Computed values

* Ba₄ZrSe₆ (R3̄c, rhombohedral): r2SCAN+rVV10 d_NN(Zr–Se) 2.72 Å, d_NN(Ba–Se) 3.20 Å
* AlHBr₄ (C2/c, monoclinic): r2SCAN+rVV10 d_NN(H–Br) 1.71 Å, d_NN(Al–Br) 2.47 Å
* C₁₈H₃₆F₆N₄NiO₆S₄ (P1̄, triclinic): r2SCAN+rVV10 d_NN(N–Ni) 1.93 Å
* CoRh₅ (P3̄m1, trigonal): r²SCAN d_NN(Co–Rh) 2.58 Å, d_NN(Rh–Rh) 2.67 Å
* Cs2GeI2Br2 (I4/mmm): r2SCAN+rVV10 d_NN(Ge–Br) 2.77 Å, d_NN(Ge–I) 3.02 Å, d_NN(Cs–Br) 3.74 Å
* manganese selenophosphate (R3̄, rhombohedral): r2SCAN+rVV10 d_NN(P–Se) 2.19 Å, d_NN(Mn–Se) 2.71 Å
* YIr3B4 (P63/m): r²SCAN d_NN(B–B) 1.76 Å, d_NN(Ir–B) 2.18 Å, d_NN(Y–B) 2.63 Å
* Li2ScGaBr6 (R3): r2SCAN+rVV10 d_NN(Sc–Br) 2.65 Å, d_NN(Li–Br) 2.67 Å, d_NN(Ga–Br) 2.94 Å
* Ba₂RhPaO₆ (Fm3̄m, cubic): r²SCAN d_NN(Rh–O) 2.05 Å, d_NN(Pa–O) 2.16 Å, d_NN(Ba–O) 2.97 Å
* CsKFe2Br8 (P-1): r2SCAN+U+rVV10 d_NN(Fe–Br) 2.35 Å, d_NN(K–Br) 3.25 Å, d_NN(Cs–Br) 3.55 Å
* Ba₂AuZnGe₂ (P6̄m2, hexagonal): r²SCAN d_NN(Au–Ge) 2.57 Å, d_NN(Zn–Ge) 2.57 Å, d_NN(Ba–Ge) 3.52 Å
* Fe₂InO₄ (Cm, monoclinic): r2SCAN+U d_NN(Fe–O) 2.03 Å, d_NN(In–O) 2.05 Å
* Rh₄Ge₃Sb (Pm, monoclinic): r²SCAN d_NN(Rh–Ge) 2.44 Å, d_NN(Rh–Sb) 2.58 Å
* Ta₇Se₁₂ (C2/m, monoclinic): r2SCAN+rVV10 d_NN(Ta–Se) 2.56 Å
* ScIrAu2 (P4/mmm): r²SCAN d_NN(Au–Au) 2.81 Å, d_NN(Sc–Ir) 2.81 Å
* Ti₂CoAg (P4/mmm, tetragonal): r²SCAN d_NN(Ti–Co) 2.57 Å, d_NN(Ag–Ag) 2.90 Å
* Ca3LaIr2 (C2/m): r²SCAN d_NN(Ir–Ir) 2.78 Å, d_NN(Ca–Ir) 2.93 Å, d_NN(La–Ir) 2.99 Å
* Y₂Zr₂N₃ (C2/m, monoclinic): r²SCAN d_NN(Zr–N) 2.24 Å, d_NN(Y–N) 2.40 Å
* Ba₆Au₂Al (Immm, orthorhombic): r²SCAN d_NN(Au–Au) 2.94 Å, d_NN(Ba–Au) 3.30 Å, d_NN(Ba–Al) 3.59 Å
* lanthanum pyrosilicate (C2/m, monoclinic): r²SCAN d_NN(Si–O) 1.62 Å, d_NN(La–O) 2.41 Å
* Ta₂Se (C2/m, monoclinic): r²SCAN d_NN(Ta–Se) 2.63 Å
* strontium magnesium niobate (P3̄m1, trigonal): r²SCAN d_NN(Nb–O) 1.91 Å, d_NN(Mg–O) 2.04 Å, d_NN(Sr–O) 2.82 Å
* Rb₂La₂CeS₆ (C2/m, monoclinic): r2SCAN+rVV10 d_NN(Ce–S) 2.73 Å, d_NN(La–S) 2.88 Å, d_NN(Rb–S) 3.36 Å
* Ta₃Nb₂Ru (Imma, orthorhombic): r²SCAN d_NN(Ta–Ru) 2.74 Å, d_NN(Ta–Nb) 2.80 Å